Calculated properties

Formula; Space group; Theory; Remark; Result
lisiguangite (BiCuPtS3); -; r²SCAN with spin–orbit coupling; The undoped crystal's own electrons and holes change the coefficient by 10 μV/K or more up to 10¹⁹ per cm³ at 600 K and up to 10²⁰ at 900 K, and the second set's often at heavier doping and lower temperature too. Those values, of which some even have their sign reversed, hang on the gap, and on giving electrons and holes the same relaxation time. r2SCAN usually makes a gap too narrow; "undoped Seebeck coefficient (c, 300 K) -456 μV/K; undoped Seebeck coefficient (c, 600 K) -234 μV/K; undoped Seebeck coefficient (c, 900 K) -149 μV/K"
cobalt sulfarsenide (CoAsS); P213; HSE06 with spin–orbit coupling; -; undoped Seebeck coefficient (900 K) 656 μV/K
BaAg2S2; P-3m1; r²SCAN with spin–orbit coupling; -; undoped Seebeck coefficient (900 K) -490 μV/K
SrCaZnAs2; Cmc21; HSE06 with spin–orbit coupling; -; "undoped Seebeck coefficient (a, 600 K) -659 μV/K; undoped Seebeck coefficient (a, 900 K) -470 μV/K; undoped Seebeck coefficient (b, 600 K) 164 μV/K; undoped Seebeck coefficient (b, 900 K) 177 μV/K; undoped Seebeck coefficient (c, 600 K) 337 μV/K; undoped Seebeck coefficient (c, 900 K) 161 μV/K"